Calculated properties

At the HSE06 hybrid DFT level, lutetium replacing hafnium paired with sulfur replacing oxygen in monoclinic hafnium oxide (remark: Lu_Hf–S_O(+7) may not be converged; a level of Lu_Hf–S_O may be missing) shows a net spin moment (charge +7) of 0 μB. At the HSE06 hybrid DFT level, chlorine replacing carbon paired with a fluorine interstitial in 4H-silicon carbide (P63mc, hexagonal) shows a net spin moment (charge +2) of 0 μB, a net spin moment (charge +1) of 1 μB, a net spin moment (charge 0) of 0 μB and a net spin moment (charge -1) of 1 μB.